Calculated properties

| Crystal | Space group | System | Theory | Remark | Result | measured |
|---|---|---|---|---|---|---|
| LuHSe | P4/nmm | (001) surface | r²SCAN+rVV10 | - | surface ionization potential (IP) 5.96 eV | - |
| B₄N₃P (010) surface | Cm | film thickness 4.1 Å | DFT (PBEsol) | - | surface ionization potential (IP) 5.86 eV | - |
| PtSnS₄ | P2/m | 2D sheet, layer count 2 | PBE+D3(BJ) | - | surface ionization potential (IP) 6.08 eV | - |
| NaO₃Cl (001) surface | P2₁/m | film thickness 18.7 Å | vdW-DF-C09 | - | surface ionization potential (IP) 6.61 eV | - |
| W2Mo2S5Se3 | - | I substituting for Se (site 2 of 3) in a sheet, 11.1% I | DFT (LDA) | doubtful | ionization potential (IP) 4.16 eV | - |
| AlGaInAs₃ (010) surface | Imm2 | film thickness 6.2 Å | RPBE | - | surface ionization potential (IP) 4.92 eV | - |
| ordered HfNI₀.₅Br₀.₅ | - | 2D sheet, bilayer, one layer rotated by 180°, I directly above Hf | DFT (LDA) | doubtful | ionization potential (IP) 5.56 eV | - |
| PbFCl-type BaFI (100) surface | - | film thickness 9.2 Å | RPBE | - | surface ionization potential (IP) 5.11 eV | - |
| scheelite-type TcRbO₄ (001) surface | I4₁/a | film thickness 13.1 Å | DFT (PBEsol) | - | surface ionization potential (IP) 7.50 eV | - |
| AlScO₃ (100) surface | C2/m | film thickness 10.6 Å | DFT (LDA) | - | surface ionization potential (IP) 7.67 eV | - |
| SiGe₅ (100) surface | I4̄m2 | 6.0 Å film with H-terminated surfaces | DFT (LDA) | - | surface ionization potential (IP) 4.30 eV | - |
| GeBiSbTe₄ | R3m | 2D sheet, 1 ML | hybrid DFT (HSE06) | doubtful | surface ionization potential (IP) 5.28 eV | - |
| BaNCSCl (010) surface | P2₁/m | film thickness 9.3 Å | DFT (r2SCAN) | - | surface ionization potential (IP) 5.93 eV | - |
| ordered In₀.₅Ga₀.₂₅Al₀.₂₅N (112̄0) surface | P3m1 | film thickness 8.4 Å | HSE06@PBE | - | surface ionization potential (IP) 6.12 eV | - |
| SnSi3 | P3m1 | (11-20) surface, 8.0 Å film, hydrogen-capped | DFT (PBEsol) | - | surface ionization potential (IP) 4.75 eV | - |
| GaCdI₃ (0001) surface | R3̄ | - | r²SCAN+rVV10 | - | surface ionization potential (IP) 5.81 eV | - |
| ZrPCl | P3m1 | sheet, 2 layers | HSE06@PBE | doubtful | surface ionization potential (IP) 5.47 eV | - |
| β-Ga2O3 | C2/m | (100) surface, 6.1 Å film | WC | - | surface ionization potential (IP) 7.27 eV | - |
| 4H-SnS₂ | - | 2D sheet, layer count 2 | hybrid DFT (HSE06) | - | surface ionization potential (IP) 7.31 eV | SnS2 (P-3m1): surface ionisation energy 6.54 eV |
| InAgTe₂ (112̄0) surface | R3m | film thickness 4.6 Å | DFT (PBEsol) | - | surface ionization potential (IP) 5.45 eV | - |
| PbZrBr6 | P312 | sheet, 2 layers | DFT (LDA) | - | surface ionization potential (IP) 7.12 eV | - |
| ilmenite-type ZnTiO3 | R-3 | (11-20) surface, 7.6 Å film | DFT (PBEsol) | - | surface ionization potential (IP) 6.97 eV | - |
| brown phase CuNd₂BaO₅ (101) surface | - | - | DFT (r2SCAN) | 4f levels left out | surface ionization potential (IP) 3.56 eV | - |
| VPt2Se6 | C2/m | sheet, 2 layers | DFT (PBE) | - | surface ionization potential (IP) 4.99 eV | - |
| AgKTe (100) surface | P4/nmm | film thickness 14.2 Å | DFT (PBEsol) | - | surface ionization potential (IP) 3.55 eV | - |
| BiSbSe₂Te | P2/m | 2D sheet, 1 ML | PBEsol+D3(BJ) | - | surface ionization potential (IP) 5.66 eV | - |
| ZB GaAs (110) surface | - | film thickness 18.1 Å | PW91 | - | surface ionization potential (IP) 4.83 eV | surface ionisation energy 5.5 eV (zinc blende, single crystal, (110) face, cleaved in UHV) |
| 2H-Ge (112̄0) surface | - | 8.0 Å film with H-terminated surfaces | DFT (PBEsol) | - | surface ionization potential (IP) 4.64 eV | - |
| zinc-blende CdS (110) surface | - | film thickness 18.8 Å | SCAN | - | surface ionization potential (IP) 6.27 eV | CdS (phase not stated): surface ionisation energy 6.7 eV (single crystal, (110) face, 1x1 surface) |
| marcasite-type RuAs₂ (010) surface | Pnnm | film thickness 15.4 Å | DFT (PBE) | - | surface ionization potential (IP) 4.95 eV | - |
| MoS₂ | - | 2D sheet | DFT (PBEsol) | - | ionization potential (IP) 5.97 eV | - |
| MgGeBr6 | - | sheet | DFT (LDA) | - | ionization potential (IP) 7.16 eV | - |